First-principles data

MACE-MPA-0 (machine-learned potential) gives Pb2ZrSnO6 in P4mm a unit cell volume of 147.5 Å³ and a number of formula units Z of 1. r²SCAN predicts that Si5As6H2 in I-43m has a unit cell volume (Z = 4) of 1160 Å³. GGA-PBEsol predicts that rutile NbO2 in P4_2/mnm (remark: doubtful) has a unit cell volume of 69.51 Å³ and a number of formula units Z of 2. GGA-PBEsol gives BiGaS3 in P2_1/m a unit cell volume (Z = 2) of 256.7 Å³. LAK predicts that Fe7InN2 in Fm-3m has a unit cell volume (40 atoms) of 493.3 Å³. PET-MAD-S 1.6 (machine-learned potential) predicts that TaReMo2P4 in Pmm2 has a unit cell volume of 116.8 Å³, a number of formula units Z of 1 and a volume per atom of 14.60 Å³. GGA-PBEsol gives In2ZnN in Cmcm a unit cell volume of 266.5 Å³ and a number of formula units Z of 4. r²SCAN+rVV10 predicts that NiAs-type TiSb has a unit cell volume of 87.44 Å³, a number of formula units Z of 2 and a volume per atom of 21.86 Å³. PBE+D3(BJ) predicts that GaGeTe in R-3m has a unit cell volume (hexagonal axes) of 496.3 Å³, a number of atoms in the cell of 18 and a volume per atom of 27.57 Å³. r²SCAN+rVV10 predicts that Cs6PdS2 in P-31m has a unit cell volume (9 atoms) of 401.7 Å³ and a volume per atom of 44.63 Å³. HSEsol predicts that CrMnAs2 in Pmn2_1 (remark: doubtful: it relaxed to a cell whose proportions differ from the given one's by over 8%) has a unit cell volume (8 atoms) of 136.6 Å³. GGA-PBEsol gives KSc2AgTe4 in P2/m a unit cell volume of 225.4 Å³ and a number of atoms in the cell of 8. PET-MAD-S 1.6 (machine-learned potential) gives BaYAgS2Se in Cmcm a unit cell volume (Z = 4) of 617.2 Å³. GGA-PBE gives TiNb4C2N3 in R-3m a unit cell volume (hexagonal axes, 30 atoms) of 323.3 Å³. r²SCAN gives MoAlSi in P3_212 a unit cell volume (9 atoms) of 127.4 Å³ and a volume per atom of 14.16 Å³. PET-OMat-S (machine-learned potential) predicts that double perovskite Sr2CrWO6 has a unit cell volume (40 atoms) of 511.0 Å³. MACE-MPA-0 (machine-learned potential) predicts that HfTi2FeOs2Al6 in Imm2 has a unit cell volume (24 atoms) of 356.9 Å³. GGA-PBEsol predicts that TiCoPtAl in Pmmm has a unit cell volume (4 atoms) of 54.37 Å³. PET-OMat-S (machine-learned potential) gives TiFeCuIn in F-43m (remark: not the ground state) a unit cell volume (Z = 4) of 240.9 Å³ and a volume per atom of 15.05 Å³. GGA-PBEsol predicts that Fe2Pd5Pt in I4/mmm has a unit cell volume of 224.9 Å³ and a number of formula units Z of 2. GGA-PBEsol predicts that Fe2Pt3Pd7 in C2/m has a unit cell volume of 342.8 Å³ and a number of atoms in the cell of 24. SevenNet-0+D3(BJ) (machine-learned potential) predicts that Li2PtBr6 in Fm-3m has a unit cell volume (36 atoms) of 955.7 Å³. PBE+U gives Cu2MnGeO4 in Pc a unit cell volume (16 atoms) of 226.7 Å³. LDA gives As2Te3 in C2/m a unit cell volume of 536.1 Å³ and a number of atoms in the cell of 20.